Calculated properties

With r2SCAN+SOC, we obtain for Ba3GaSb3 [Cmce] a spin splitting ΔE_VB of 0.00 meV, a valence-band linear Rashba/Dresselhaus spin-splitting coefficient of 0.00 eV Å, a spin splitting of the conduction band of 0.00 meV and a conduction-band spin-splitting coefficient α of 0.00 eV Å.
Calculations on C2H5N3O4S2 [P2_12_12_1, no. 19] with r2SCAN+SOC yield a spin splitting ΔE_VB of 0.00 meV and a spin splitting of the conduction band of 0.00 meV.
With r2SCAN+SOC, we obtain for Ca4OCl6 [P6_3mc, no. 186] a spin splitting ΔE_VB of 0.00 meV and a spin splitting of the conduction band of 0.00 meV.
Calculations on BP [R-3m, no. 166] with r2SCAN+SOC yield a spin splitting ΔE_VB of 0.00 meV, a valence-band linear Rashba/Dresselhaus spin-splitting coefficient of 0.00 eV Å, a spin splitting of the conduction band of 0.00 meV and a conduction-band spin-splitting coefficient α of 0.00 eV Å.
Calculations on NaAg(NO3)2 [C2/c, no. 15] with r2SCAN+SOC yield a spin splitting ΔE_VB of 0.00 meV, a valence-band linear Rashba/Dresselhaus spin-splitting coefficient of 0.00 eV Å, a spin splitting of the conduction band of 0.00 meV and a conduction-band spin-splitting coefficient α of 0.00 eV Å.
Calculations on Cs2PoBr4Cl2 [I4/mmm, no. 139] with r2SCAN+SOC yield a spin splitting ΔE_VB of 0.00 meV, a valence-band linear Rashba/Dresselhaus spin-splitting coefficient of 0.00 eV Å, a spin splitting of the conduction band of 0.00 meV and a conduction-band spin-splitting coefficient α of 0.00 eV Å.
With r2SCAN+SOC, we obtain for elpasolite Cs2KLuF6 a spin splitting ΔE_VB of 0.00 meV, a valence-band linear Rashba/Dresselhaus spin-splitting coefficient of 0.00 eV Å, a spin splitting of the conduction band of 0.00 meV and a conduction-band spin-splitting coefficient α of 0.00 eV Å.
Calculations on Cs2LiCl3 [Cmcm] with r2SCAN+SOC yield a spin splitting ΔE_VB of 0.00 meV, a valence-band linear Rashba/Dresselhaus spin-splitting coefficient of 0.00 eV Å, a spin splitting of the conduction band of 0.00 meV and a conduction-band spin-splitting coefficient α of 0.00 eV Å.
With r2SCAN+SOC, we obtain for LiMnO4 [Cmcm, no. 63] a spin splitting ΔE_VB of 0.00 meV, a valence-band linear Rashba/Dresselhaus spin-splitting coefficient of 0.00 eV Å, a spin splitting of the conduction band of 0.00 meV and a conduction-band spin-splitting coefficient α of 0.00 eV Å.
Calculations on KLiBaBr4 [P2_1/m, no. 11] with r2SCAN+SOC yield a spin splitting ΔE_VB of 0.00 meV, a valence-band linear Rashba/Dresselhaus spin-splitting coefficient of 0.00 eV Å, a spin splitting of the conduction band of 0.00 meV and a conduction-band spin-splitting coefficient α of 0.00 eV Å.
With r2SCAN+SOC, we obtain for CaLaAgTeSe2 [Cmcm, no. 63] a spin splitting ΔE_VB of 0.00 meV, a valence-band linear Rashba/Dresselhaus spin-splitting coefficient of 0.00 eV Å, a spin splitting of the conduction band of 0.00 meV and a conduction-band spin-splitting coefficient α of 0.00 eV Å.
With r2SCAN+SOC, we obtain for Ca2SiSe4 [Ama2, no. 40] a spin splitting ΔE_VB of 4 meV, a valence-band linear Rashba/Dresselhaus spin-splitting coefficient of 0.14 eV Å and a spin splitting of the conduction band of 0.00 meV.
Calculations on BaAgScSe3 [Cmcm, no. 63] with r2SCAN+SOC yield a spin splitting ΔE_VB of 0.00 meV, a valence-band linear Rashba/Dresselhaus spin-splitting coefficient of 0.00 eV Å, a spin splitting of the conduction band of 0.00 meV and a conduction-band spin-splitting coefficient α of 0.00 eV Å.
With r2SCAN+SOC, we obtain for ZrIBr [P2_1/m, no. 11] a spin splitting ΔE_VB of 0.00 meV, a valence-band linear Rashba/Dresselhaus spin-splitting coefficient of 0.00 eV Å, a spin splitting of the conduction band of 0.00 meV and a conduction-band spin-splitting coefficient α of 0.00 eV Å.
Calculations on Ba2LaNbO6 [Pn-3, no. 201] with r2SCAN+SOC yield a spin splitting ΔE_VB of 0.00 meV, a valence-band linear Rashba/Dresselhaus spin-splitting coefficient of 0.00 eV Å, a spin splitting of the conduction band of 0.00 meV and a conduction-band spin-splitting coefficient α of 0.00 eV Å.
Calculations on ordered AgI0.8Cl0.2 [R3m, no. 160] with r2SCAN+SOC yield a spin splitting ΔE_VB of 0.00 meV and a spin splitting of the conduction band of 0.00 meV.
With r2SCAN+SOC, we obtain for C11H11NOS2 [P-1] a spin splitting ΔE_VB of 0.00 meV, a valence-band linear Rashba/Dresselhaus spin-splitting coefficient of 0.00 eV Å, a spin splitting of the conduction band of 0.00 meV and a conduction-band spin-splitting coefficient α of 0.00 eV Å.
With r2SCAN+SOC, we obtain for C18H14N4O2 [P-1, no. 2] a spin splitting ΔE_VB of 0.00 meV, a valence-band linear Rashba/Dresselhaus spin-splitting coefficient of 0.00 eV Å, a spin splitting of the conduction band of 0.00 meV and a conduction-band spin-splitting coefficient α of 0.00 eV Å.
With r2SCAN+SOC, we obtain for BaSeO4 [I41/a] a spin splitting ΔE_VB of 0.00 meV, a valence-band linear Rashba/Dresselhaus spin-splitting coefficient of 0.00 eV Å, a spin splitting of the conduction band of 0.00 meV and a conduction-band spin-splitting coefficient α of 0.00 eV Å.
With r2SCAN+SOC, we obtain for TlPaGeO5 [C2/c] a spin splitting ΔE_VB of 0.00 meV, a valence-band linear Rashba/Dresselhaus spin-splitting coefficient of 0.00 eV Å, a spin splitting of the conduction band of 0.00 meV and a conduction-band spin-splitting coefficient α of 0.00 eV Å.
Calculations on Na2ZnSi2O6 [Fdd2, no. 43] with r2SCAN+SOC yield a spin splitting ΔE_VB of 16 meV and a spin splitting of the conduction band of 0.00 meV.
Calculations on Tl2PbRh2O6 [C2/m, no. 12] with r2SCAN+SOC yield a spin splitting ΔE_VB of 0.00 meV, a valence-band linear Rashba/Dresselhaus spin-splitting coefficient of 0.00 eV Å, a spin splitting of the conduction band of 0.00 meV and a conduction-band spin-splitting coefficient α of 0.00 eV Å.
Calculations on ordered NaSn0.5Ge0.5O2 [Pmn2_1, no. 31] with r2SCAN+SOC yield a spin splitting ΔE_VB of 0.00 meV and a spin splitting of the conduction band of 19 meV.
Calculations on ScSbSe3 [P2_1/m, no. 11] with r2SCAN+SOC yield a spin splitting ΔE_VB of 0.00 meV, a valence-band linear Rashba/Dresselhaus spin-splitting coefficient of 0.00 eV Å, a spin splitting of the conduction band of 0.00 meV and a conduction-band spin-splitting coefficient α of 0.00 eV Å.